Calculated properties

## hexagonal AlVO$_{4}$ (aluminum orthovanadate) [P6$_{3}$mc, hexagonal], electron carriers
r²SCAN + SOC results
Seebeck coefficient S at T = 300 K and doping concentration 1e+18 cm⁻³: -728 μV K⁻¹
Seebeck coefficient S at T = 300 K and doping concentration 1e+19 cm⁻³: -530 μV K⁻¹
Seebeck coefficient S at T = 300 K and doping concentration 1e+20 cm⁻³: -333 μV K⁻¹
Seebeck coefficient S at T = 300 K and doping concentration 1e+21 cm⁻³: -145 μV K⁻¹

## hexagonal CdSe (cadmium(II) selenide) [P6$_{3}$mc, hexagonal], electron carriers
HSE06 + SOC results
Seebeck coefficient S at T = 300 K and doping concentration 1e+18 cm⁻³: -219 μV K⁻¹
Seebeck coefficient S at T = 300 K and doping concentration 1e+19 cm⁻³: -75 μV K⁻¹

## monoclinic Ag$_{2}$HfAs$_{2}$O$_{6}$ [C2/m, monoclinic], electron carriers
r²SCAN + SOC results
Seebeck coefficient S at T = 300 K and doping concentration 1e+18 cm⁻³: -418 μV K⁻¹
Seebeck coefficient S at T = 300 K and doping concentration 1e+19 cm⁻³: -226 μV K⁻¹
Seebeck coefficient S at T = 300 K and doping concentration 1e+20 cm⁻³: -77 μV K⁻¹
Seebeck coefficient S at T = 300 K and doping concentration 1e+21 cm⁻³: -23 μV K⁻¹

## tetragonal sodium aluminum germanide NaAlGe [P4/nmm, tetragonal], electron carriers
HSE06 + SOC results
Seebeck coefficient S at T = 300 K and doping concentration 1e+18 cm⁻³: 31 μV K⁻¹
Seebeck coefficient S at T = 300 K and doping concentration 1e+19 cm⁻³: 30 μV K⁻¹
Seebeck coefficient S at T = 300 K and doping concentration 1e+20 cm⁻³: 19 μV K⁻¹
Seebeck coefficient S at T = 300 K and doping concentration 1e+21 cm⁻³: -27 μV K⁻¹

## orthorhombic Al$_{3}$O$_{3}$N [Pnma, orthorhombic], electron carriers
r²SCAN + SOC results
Seebeck coefficient S at T = 300 K and doping concentration 1e+18 cm⁻³: -369 μV K⁻¹
Seebeck coefficient S at T = 300 K and doping concentration 1e+19 cm⁻³: -182 μV K⁻¹
Seebeck coefficient S at T = 300 K and doping concentration 1e+20 cm⁻³: -53 μV K⁻¹

## tetragonal zircon bismuth orthovanadate, electron carriers
HSE06 + SOC results
Seebeck coefficient S at T = 300 K and doping concentration 1e+18 cm⁻³: -668 μV K⁻¹
Seebeck coefficient S at T = 300 K and doping concentration 1e+19 cm⁻³: -470 μV K⁻¹
Seebeck coefficient S at T = 300 K and doping concentration 1e+20 cm⁻³: -275 μV K⁻¹
Seebeck coefficient S at T = 300 K and doping concentration 1e+21 cm⁻³: -100 μV K⁻¹

## monoclinic Hf$_{3}$O$_{3}$N$_{2}$ [Cm, monoclinic], hole carriers
HSE06 + SOC results
Seebeck coefficient S at T = 300 K and doping concentration 1e+18 cm⁻³: 643 μV K⁻¹
Seebeck coefficient S at T = 300 K and doping concentration 1e+19 cm⁻³: 445 μV K⁻¹
Seebeck coefficient S at T = 300 K and doping concentration 1e+20 cm⁻³: 256 μV K⁻¹
Seebeck coefficient S at T = 300 K and doping concentration 1e+21 cm⁻³: 102 μV K⁻¹

## rhombohedral potassium praseodymium sulfide KPrS$_{2}$ [R$\bar{3}$m, rhombohedral], electron carriers
r²SCAN + SOC results
Seebeck coefficient S at T = 300 K and doping concentration 1e+18 cm⁻³: -536 μV K⁻¹
Seebeck coefficient S at T = 300 K and doping concentration 1e+19 cm⁻³: -340 μV K⁻¹
Seebeck coefficient S at T = 300 K and doping concentration 1e+20 cm⁻³: -157 μV K⁻¹
Seebeck coefficient S at T = 300 K and doping concentration 1e+21 cm⁻³: -43 μV K⁻¹

## orthorhombic CH$_{3}$CsN$_{2}$O [P2$_{1}$2$_{1}$2$_{1}$, orthorhombic], electron carriers
HSE06 + SOC results
Seebeck coefficient S at T = 300 K and doping concentration 1e+18 cm⁻³: -462 μV K⁻¹
Seebeck coefficient S at T = 300 K and doping concentration 1e+19 cm⁻³: -268 μV K⁻¹
Seebeck coefficient S at T = 300 K and doping concentration 1e+20 cm⁻³: -104 μV K⁻¹

## Bi2ZnO4 [C2/m], electrons
r²SCAN + SOC results
Seebeck coefficient S at T = 300 K and doping concentration 1e+18 cm⁻³: -493 μV K⁻¹
Seebeck coefficient S at T = 300 K and doping concentration 1e+19 cm⁻³: -298 μV K⁻¹
Seebeck coefficient S at T = 300 K and doping concentration 1e+20 cm⁻³: -125 μV K⁻¹
Seebeck coefficient S at T = 300 K and doping concentration 1e+21 cm⁻³: -29 μV K⁻¹

## cubic beryllium aluminum boride BeAlB [F$\bar{4}$3m, cubic], hole carriers
r²SCAN + SOC results
remark: The undoped crystal's own electrons and holes change the coefficient by 10 μV/K or more up to 10²⁰ per cm³ at 300 K, up to 10²⁰ at 600 K and up to 10²⁰ at 900 K, and the second set's often at heavier doping and lower temperature too. Those values hang on the gap, and on giving electrons and holes the same relaxation time. r2SCAN can close a real gap. HSE06 gives these bands a gap of 0.24 eV
Seebeck coefficient S at T = 300 K and doping concentration 1e+18 cm⁻³: 29 μV K⁻¹
Seebeck coefficient S at T = 300 K and doping concentration 1e+19 cm⁻³: 66 μV K⁻¹
Seebeck coefficient S at T = 300 K and doping concentration 1e+20 cm⁻³: 129 μV K⁻¹
Seebeck coefficient S at T = 300 K and doping concentration 1e+21 cm⁻³: 33 μV K⁻¹

## Ba2MgH6 [P-3m1], holes
r²SCAN + SOC results
Seebeck coefficient S at T = 300 K and doping concentration 1e+18 cm⁻³: 667 μV K⁻¹
Seebeck coefficient S at T = 300 K and doping concentration 1e+19 cm⁻³: 469 μV K⁻¹
Seebeck coefficient S at T = 300 K and doping concentration 1e+20 cm⁻³: 273 μV K⁻¹
Seebeck coefficient S at T = 300 K and doping concentration 1e+21 cm⁻³: 90 μV K⁻¹

## Bi3TaO7 [C2221], electrons
HSE06 + SOC results
Seebeck coefficient S at T = 300 K and doping concentration 1e+18 cm⁻³: -637 μV K⁻¹
Seebeck coefficient S at T = 300 K and doping concentration 1e+19 cm⁻³: -440 μV K⁻¹
Seebeck coefficient S at T = 300 K and doping concentration 1e+20 cm⁻³: -250 μV K⁻¹
Seebeck coefficient S at T = 300 K and doping concentration 1e+21 cm⁻³: -84 μV K⁻¹

## trigonal Sn$_{2}$TeS$_{6}$ [P$\bar{3}$1m, trigonal], hole carriers
r²SCAN + SOC results
remark: The undoped crystal's own electrons and holes change the coefficient by 10 μV/K or more up to 10¹⁸ per cm³ at 900 K, and the second set's often at heavier doping and lower temperature too. Those values hang on the gap, and on giving electrons and holes the same relaxation time. r2SCAN usually makes a gap too narrow. HSE06 gives these bands a gap of 1.36 eV
Seebeck coefficient S at T = 300 K and doping concentration 1e+18 cm⁻³: 542 μV K⁻¹
Seebeck coefficient S at T = 300 K and doping concentration 1e+19 cm⁻³: 344 μV K⁻¹
Seebeck coefficient S at T = 300 K and doping concentration 1e+20 cm⁻³: 157 μV K⁻¹
Seebeck coefficient S at T = 300 K and doping concentration 1e+21 cm⁻³: 47 μV K⁻¹

## orthorhombic cadmium zinc oxide CdZnO$_{2}$ [Pmn2$_{1}$, orthorhombic], electron carriers
HSE06 + SOC results
Seebeck coefficient S at T = 300 K and doping concentration 1e+18 cm⁻³: -286 μV K⁻¹
Seebeck coefficient S at T = 300 K and doping concentration 1e+19 cm⁻³: -116 μV K⁻¹
Seebeck coefficient S at T = 300 K and doping concentration 1e+20 cm⁻³: -32 μV K⁻¹

## trigonal barium magnesium copper phosphide Ba$_{3}$Mg$_{2}$Cu$_{2}$P$_{4}$ [P$\bar{3}$m1, trigonal], hole carriers
HSE06 + SOC results
Seebeck coefficient S at T = 300 K and doping concentration 1e+18 cm⁻³: 463 μV K⁻¹
Seebeck coefficient S at T = 300 K and doping concentration 1e+19 cm⁻³: 268 μV K⁻¹
Seebeck coefficient S at T = 300 K and doping concentration 1e+20 cm⁻³: 88 μV K⁻¹
Seebeck coefficient S at T = 300 K and doping concentration 1e+21 cm⁻³: 26 μV K⁻¹